r2SCAN+rVV10 gives PdSe<sub>2</sub>O<sub>5</sub> (C2/c, no. 15) (at 600 kelvin) a lattice component of thermal conductivity (κ<sub>l</sub>) of 1.9 W/(m·K), a lattice thermal conductivity κ<sub>l</sub> in the absence of isotopic disorder of 1.9 W/(m·K), a lattice thermal conductivity κ<sub>L</sub> for 100 nm grains of 1.7 W/(m·K), a thermal diffusivity due to phonons of 0.72 mm²/s, a constant-volume volumetric heat capacity ρc_v of 2.66 MJ/(m³ K) and a heat-capacity-weighted anharmonic linewidth (% of frequency) of 4.3.
r2SCAN+rVV10 with dielectric-dependent hybrid r2SCAN band edges predicts that P-4m2 AlGaAs2(100) [zincblende (110)] on Fd-3m Si(110), fit 2 (remark: not checked against measurements) has a VBO (film relative to the substrate) of -0.33 eV and a CBO (film relative to the substrate) of 0.42 eV.
r2SCAN+rVV10 with HSE06 band edges gives P42/mnm SnO2(101) on R-3m MgB9N(0001) a VBO (film relative to the substrate) of -2.35 eV and a CBO (film relative to the substrate) of -1.85 eV.
r2SCAN predicts that interstitial F in Cu4Si (I4/m) has an E<sub>b</sub> of one added F atom of 0.18 eV, a ΔV<sub>rel</sub>(F_i) of 16.6 Å³ and a change in total magnetization of the cell upon insertion of one F atom of 0.00 μB.
r2SCAN+rVV10 gives CeAu2Cl6 (C2/c) a plasma frequency ω<sub>p</sub> of 0.50 eV, a root mean square (RMS) electron velocity on the Fermi surface of 0.65 ×10⁵ m/s, a product of electrical resistivity ρ and carrier mean free path λ of 207 ×10⁻¹⁶ Ω m², a minimum plasma frequency of 0.04 eV, a largest principal plasma frequency of 0.87 eV and a ρ<sub>0λ</sub> along the best axis of 72.4 ×10⁻¹⁶ Ω m².
PET-OMat-S (machine-learned potential) predicts that TiNbMoZn (P4mm, no. 99) (-2% strain applied along the [001] axis) has a lowest ω<sub>opt</sub>(Γ) (< 0 if imaginary) of 136.4 cm-1.
SevenNet-0 (machine-learned potential) predicts that ordered Sn<sub>0.125</sub>Si<sub>0.875</sub>C (R3m, no. 160) has a bulk modulus of 189 GPa.
HSE06+SOC gives Al0.875Ga0.125Sb/In0.8125Ga0.1875As on GaSb(001) a CBO (second layer relative to the first layer) of -1.340 eV, a VBO (first layer relative to the second layer) of 0.168 eV, a calculated energy gap of the first layer of 1.394 eV and a calculated energy gap of the second layer of 0.221 eV.
r2SCAN+rVV10 gives a film of ferroelectric orthorhombic HfO<sub>2</sub> (210) on hexagonal WC (11-20) (remark: an idealized interface; this method failed its lab check) an inverse interfacial capacitance density at fixed ionic positions of 1.8 m²/F and an additional equivalent oxide thickness (EOT) with clamped ions of 0.6 Å.
r2SCAN+rVV10 predicts that CuHPO<sub>3</sub>·2H<sub>2</sub>O (P2<sub>1</sub>/c, no. 14) has an effective hole mass along a direction tilted 9° from the normal to the a–b plane of 10 m₀ and a hole effective mass m<sub>h</sub>* at 9° from [100] of 26 m₀.
PET-OMAD-S (machine-learned potential) predicts that Y<sub>3</sub>PdAg<sub>2</sub> (P-3m1, no. 164) (remark: without LO-TO splitting) has a highest Γ-point phonon frequency of 158 cm-1.
SCAN+rVV10 predicts that a (001) slab of KGaSe<sub>2</sub> (C2/c, no. 15) (slab thickness = 10.7 Å) has a calculated min. direct gap of 2.853 eV.
r2SCAN gives hafnium indium carbide MAX phase a per-atom electron population of the occupied C(2p) states of 3.3 and a centroid of the occupied C 2p PDOS (E<sub>F</sub> = 0) of -3.63 eV.
r2SCAN predicts that ZrNi<sub>9</sub>In<sub>2</sub> (R-3m, no. 166) has a volume per atom of 12.9 A^3/atom.
r2SCAN+rVV10 predicts that Li<sub>4</sub>Hf<sub>3</sub>S<sub>8</sub> (R-3m, no. 166) has a rigidity modulus of 20 GPa and a Young's modulus (Y) of 53 GPa.
r2SCAN+rVV10 gives La<sub>8</sub>Bi<sub>4</sub>AsTe<sub>3</sub> (R-3m, no. 166) a Re(ε) at 633 nm of 9.6 and an imaginary part of the dielectric constant at a wavelength of 633 nm of 7.0.
r2SCAN predicts that the (111) surface of Heusler ScPd2In (Fm-3m) (ending in half a plane of Pd over In and, on the other side, ending in half a plane of Pd over Sc) has a mean specific surface energy of 1.48 J m⁻² and a tensile surface stress averaged over both faces and all in-plane directions of 1.5 N/m.
r2SCAN+rVV10 gives C<sub>16</sub>H<sub>12</sub>BrClO<sub>2</sub>S (P-1, no. 2) an average C Bader charge of 0.03 e, an average H Bader charge of 0.07 e, an average O Bader charge of -1.24 e, an average S Bader charge of 1.41 e, an average Br Bader charge of -0.08 e and an average Cl Bader charge of -0.26 e.
r2SCAN+rVV10 predicts that BaCaTe2 (C2/m) has a per-atom electron population of the occupied Ba(5p) states of 6.0, a centre of gravity of the occupied Ba 5p states with respect to the top of the valence band of -12.64 eV, a per-atom electron population of the occupied Te(5s) states of 1.9, a centre of gravity of the occupied Te 5s states with respect to the top of the valence band of -9.66 eV, a per-atom electron population of the occupied Te(5p) states of 5.4 and a centre of gravity of the occupied Te 5p states with respect to the top of the valence band of -1.31 eV.
r2SCAN with HSE06 band edges gives a carbon-for-nitrogen substitution in zincblende gallium mononitride (growth conditions most conducive to defect formation) (remark: further charges may be stable) a formation energy (charge 0, Fermi level at VBM) of 2.40 eV and a formation energy (charge -1, Fermi level at VBM) of 3.60 eV.
r2SCAN gives Sc5HfIr6 (Immm) a width of the photon-energy range with hyperbolic dispersion of 0.00 eV and an average interband ε₂ between 800 and 2500 nm of 33.
r2SCAN+rVV10 predicts that VW<sub>3</sub>Se<sub>8</sub> (P-6m2, no. 187) has a V-projected spin moment magnitude from a calculation with spin-orbit coupling of 1.02 μB and a spin contribution to the total magnetic moment with SOC of 0.98 μB per formula unit.
r2SCAN+U gives SrNi<sub>2</sub>V<sub>2</sub>O<sub>8</sub> (R-3, no. 148) a C15 of 6.4 GPa.
r2SCAN+SOC gives MgB7 (Imma) an intrinsic S at 900 K of -328 μV/K.
r2SCAN gives MoCuAl<sub>2</sub> (P4/mmm, no. 123) (+2.4% equibiaxial strain in (100)) an optical reflectivity at a wavelength of 589 nm of 41.87 %, a real refractive index (589 nm) of 2.997, an imaginary part of the refractive index at 589 nm of 2.156, a real refractive index (193 nm) of 2.032 and an imaginary part of the refractive index at 193 nm of 2.528.
HSE06 predicts that K<sub>2</sub>SrV<sub>4</sub>O<sub>12</sub> (P4/nbm, no. 125) has a calculated band-gap energy of 4.60 eV.
r2SCAN gives V<sub>12</sub>Rh<sub>3</sub>Ga (Pmmm, no. 47) a nearest-neighbour V–V distance of 2.31 Å, a shortest V–Rh bond length of 2.63 Å and a shortest V–Ga bond length of 2.65 Å.
r2SCAN shifted to the HSE06 gap gives Ag2GeO3 (P212121) a n<sub>a</sub>(589 nm) of 2.27, a refractive index n along [010] at λ = 589 nm of 2.26 and a refractive index n<sub>c</sub> at 589 nm of 2.29.
HSE06 gives winstanleyite (titanium tellurite) (remark: without LO-TO splitting) a highest Γ-point phonon frequency of 893 cm-1.
r2SCAN predicts that NaAuSn<sub>2</sub>Cl<sub>6</sub> (Pa-3, no. 205) has a rigidity modulus of 5 GPa and a Young's modulus (Y) of 13 GPa.
r2SCAN predicts that WC-type zirconium monotelluride (+2.4% strain applied along the [11-20] axis) has an avg. transverse strain ε<sub>T</sub> of -0.680 %.
r2SCAN+U predicts that FeAl<sub>2</sub>(PO<sub>4</sub>)<sub>3</sub> (P-1, no. 2) has a bulk modulus of 129 GPa.